DFT results

[SCAN] MnCuNaTeSe in P3m1, (1,1) superlattice (remark: doubtful: it includes the strain energy of another functional's geometry): formation energy per atom = -0.64 eV per atom